## C<sub>34</sub>H<sub>42</sub>Si<sub>4</sub> in P-1
r²SCAN+rVV10 results
electron mass (at 2° from a): 0.85 m_e
electron mass (at 14° from the normal to the ac plane): 8.8 m_e
electron mass (at 3° from the normal to the ab plane): 39 m_e

## Ca<sub>2</sub>RhSn<sub>6</sub> in Amm2
DFT (r2SCAN) results
plasma frequency: 4.36 eV
rms Fermi velocity: 6.12 ×10⁵ m/s
resistivity times mean free path: 17.5 ×10⁻¹⁶ Ω m²
lowest plasma frequency: 2.49 eV
highest plasma frequency: 5.10 eV
resistivity times mean free path along best axis: 13.0 ×10⁻¹⁶ Ω m²